r2SCAN with HSE06 band edges run on β-carborundum, Cl substituting for C, Δμ at the growth limit of lowest defect ΔH_f (remark: further charges may be stable) finished: formation energy in the +3 charge state with the Fermi level at the valence band maximum = 1.20 eV, formation energy in the +2 charge state with the Fermi level at the valence band maximum = 2.65 eV, formation energy in the +1 charge state with the Fermi level at the valence band maximum = 4.45 eV, formation energy in the 0 charge state with the Fermi level at the valence band maximum = 6.64 eV
DFT (r2SCAN) run on Sm2Zr2O7 in Fd-3m (remark: 4f levels left out) finished: energy above the convex hull = 0.0 meV atom⁻¹, calculated density = 6.60 g/cm³; vs experiment: density = 6490 kg/m³, or 6.49 g/cm³
rVV10 run on HfSTe in P2/m, free-standing 2D crystal, 4 layers thick finished: energy of cleavage = 0.42 J/m2
DFT (r2SCAN) run on ordered ScHf₀.₅Zr₀.₅ in R3m finished: CIE L* = 78, a* = 2, colour coordinate b* = 3, CIE 1976 a,b chroma = 4
r2SCAN with HSE06 band edges run on pucherite (bismuth vanadium tetraoxide), Cl substituting for O, position 8d, fractional coordinates 0.15, 0.31, 0.04, growth limit with the lowest E_form for this defect (remark: further charges may be stable) finished: midgap formation energy = 0.62 eV
DFT (r2SCAN) run on NaZnHP₂O₇ in P1̄ finished: B/G ratio = 1.83, longitudinal wave speed c_L = 5.77 km/s, shear wave velocity = 3.24 km/s, average sound velocity = 3.61 km/s, T_Debye = 487 K, amorphous limit of the lattice thermal conductivity = 1.4 W/(m·K)
DFT (r2SCAN) run on FeSbAs in P2₁/c finished: mean atoms-in-molecules (AIM) basin volume for Fe = 12.1 Å³, mean atoms-in-molecules (AIM) basin volume for Sb = 23.0 Å³, mean atoms-in-molecules (AIM) basin volume for As = 20.2 Å³
DFT (r2SCAN) run on Zr₁₁Os₄ in Fm3̄m finished: elastic stiffness constant C11 = 203 GPa, elastic stiffness constant C12 = 113 GPa, elastic stiffness constant C44 = 40.8 GPa
r2SCAN+rVV10 with HSE06 band edges run on ordered GeTe₀.₅Se₀.₅ in R3m, Te-on-Ge antisite, 3a site, fractional coordinates 0, 0, 0.17, growth limit where the defect forms most readily (remark: further charges may be stable) finished: formation energy in the 0 charge state with the Fermi level at the valence band maximum = 0.25 eV, formation energy in the -1 charge state with the Fermi level at the valence band maximum = 0.53 eV, formation energy in the -2 charge state with the Fermi level at the valence band maximum = 0.70 eV
AM05 run on Ag₈In₃Sn in R3m (remark: doubtful: it includes the strain energy of another functional's geometry) finished: E_form = 0.02 eV atom⁻¹
DFT (r2SCAN) run on CsAgF₆ in R3̄ finished: average volume per atom = 17.5 Å3/atom
DFT (r2SCAN) run on YGaSn₂ in P4/mmm finished: imaginary part of the interband dielectric function at 3 eV = 13, imaginary part of the interband dielectric function at 5 eV = 6.9
DFT (r2SCAN) run on Na₃Ba₇Pt₂ in Cmmm finished: wavelength of the dip in R(λ) = 410 nm, reflectance at the dip minimum = 26 %
DFT (r2SCAN) run on Hf₂GaN in P6₃/mmc finished: DOS(E_F) (with SOC) = 0.28 per eV per atom
DFT-PBEsol run on ordered HfSn₀.₅Ge₀.₅O₄ in Cmmm (remark: without LO-TO splitting) finished: highest-frequency Γ mode without LO–TO splitting = 781 1/cm
hybrid DFT (HSE06) run on 2H-tungsten(IV) sulfide, complex formed by Re substituting for W and a missing W atom (remark: Re_W–v_W(-3) may not be converged; the donor level of Re_W is probably too deep; v_W(-3) may not be converged) finished: binding energy E_b for (Re_W–v_W)³⁻ formed from Re_W⁰ + v_W³⁻ (isolated defects minus complex) = 1.31 eV